Within r2SCAN, K2CeBr4Cl2 in C2/m is found to have a r2SCAN E_g w/o SOC of 1.46 eV.

rhombohedral lanthanum platinum telluride (La2PtTe) in No. 166 was studied in r2SCAN, where its volume per atom equals 31.3 Å^3/atom.

hexagonal magnesium iridium silver germanide (Mg4IrAgGe2) in No. 187 was studied in LDA, where its volume per atom equals 17.7 Å^3/atom.

A boron atom occupying a sulfur lattice site (BS) in trigonal NbS (niobium monosulfide) in No. 156 (1 in 18) was studied in HISS, where its DOS near E_F (about ±0.4 eV) equals 0.447 states/eV per atom.